Calculated properties

* PuK4F10 (C2/m, No. 12): r²SCAN+U energy above the convex hull 19 meV per atom, crystallographic density Dx 3.76 g/cm3
* CaNbF6 (P-1): DFT (r2SCAN) energy above the convex hull 28 meV per atom, energy of cohesion 5.35 eV/atom, crystallographic density Dx 2.72 g/cm3
* MnCs2SiO4 (Cmc21, No. 36): r²SCAN+U energy above the convex hull 0.0 meV per atom, crystallographic density Dx 4.46 g/cm3
* CaTh(PO4)2 (P-1): DFT (r2SCAN) energy above the convex hull 0.0 meV per atom, energy of cohesion 6.34 eV/atom, crystallographic density Dx 5.34 g/cm3, SOC-corrected formation energy -3.218 eV/atom; vs observed: CaTh(PO4)2 (brabantite (monazite type), P21/c): density 5.2 g/cm³ (natural mineral with minor rare earths, U and Si)
* Mg2Sr2P3 (C2/m, No. 12): DFT (r2SCAN) energy above the convex hull 32 meV per atom, energy of cohesion 3.60 eV/atom, crystallographic density Dx 3.12 g/cm3
* nickel aluminate (Cm, No. 8): r²SCAN+U energy above the convex hull 26 meV per atom, crystallographic density Dx 4.49 g/cm3; vs observed: NiAl2O4 (cubic, Fd-3m): density 4.45 g/cm³ (theoretical density)
* rhombohedral LaFeO3 (R-3c): r²SCAN+U energy above the convex hull 6 meV per atom, crystallographic density Dx 6.63 g/cm3; vs observed: LaFeO3 (orthorhombic perovskite, Pbnm setting, Pnma): density 6.656 g/cm³ (X-ray density)
* PtBaP2O7 (Pnma, No. 62): DFT (r2SCAN) energy above the convex hull 0.0 meV per atom, energy of cohesion 5.46 eV/atom, crystallographic density Dx 5.18 g/cm3, SOC-corrected formation energy -2.332 eV/atom
* C12H12Cl6Cu2Zr (P21/m, No. 11): r²SCAN+rVV10 energy above the convex hull 93 meV per atom, energy of cohesion 4.75 eV/atom, crystallographic density Dx 2.27 g/cm3
* CdCuCsCl6 (P312, No. 149): r²SCAN+rVV10 energy above the convex hull 81 meV per atom, energy of cohesion 2.81 eV/atom, crystallographic density Dx 3.12 g/cm3
* C8H20CdI4N2 (P2/c, No. 13): r²SCAN+rVV10 energy above the convex hull 106 meV per atom, energy of cohesion 3.81 eV/atom, crystallographic density Dx 2.86 g/cm3, SOC-corrected formation energy -0.234 eV/atom
* C11H15ClN4O (P-1, No. 2): r²SCAN+rVV10 energy above the convex hull 182 meV per atom, energy of cohesion 4.66 eV/atom, crystallographic density Dx 1.45 g/cm3
* SrAgBiSe3 (P21/m): r²SCAN+rVV10 energy above the convex hull 31 meV per atom, energy of cohesion 3.61 eV/atom, crystallographic density Dx 6.58 g/cm3, SOC-corrected formation energy -0.934 eV/atom
* Cs3HgF6 (P21/c): DFT (r2SCAN) energy above the convex hull 14 meV per atom, energy of cohesion 3.10 eV/atom, crystallographic density Dx 5.04 g/cm3, SOC-corrected formation energy -2.330 eV/atom
* nickel pyrovanadate (P21/c, No. 14): r²SCAN+U energy above the convex hull 0.0 meV per atom, crystallographic density Dx 4.40 g/cm3
* ScMgLiF6 (P42nm, No. 102): DFT (r2SCAN) energy above the convex hull 7 meV per atom, energy of cohesion 5.27 eV/atom, crystallographic density Dx 3.09 g/cm3